Computed values

Rh₄Pd₂In₂C (P4/mmm) was studied in DFT-r2SCAN, where its absorptive part of the interband relative permittivity at 3 eV equals 10 and its absorptive part of the interband relative permittivity at 5 eV equals 7.1.
SrRhCu₂ (Pmmn) was studied in DFT-r2SCAN, where its absorptive part of the interband relative permittivity at 0.5 eV equals 35, its absorptive part of the interband relative permittivity at 0.75 eV equals 36, its absorptive part of the interband relative permittivity at 1 eV equals 26, its absorptive part of the interband relative permittivity at 1.25 eV equals 21, its absorptive part of the interband relative permittivity at 1.5 eV equals 17 and its absorptive part of the interband relative permittivity at 2 eV equals 19.